Calculated properties

Calculations on In4GaAsBi4 [Imm2, orthorhombic] with r²SCAN yield a theoretical density of 6.816 g/cm^3, an average nearest-neighbour interatomic distance of 2.805 Å, an a-axis lattice constant of 4.625 Å, a lattice parameter b of 4.628 Å, a c lattice constant of 32.78 Å and an average distance from the Bi site to its 4 nearest neighbors of 2.867 Å. Calculations on the (1-10) facet of Rb4B9S9 [P-1, triclinic] (top layer S, then Rb, from the bulk band edges) with r²SCAN yield a surface ionization potential of 5.2 eV.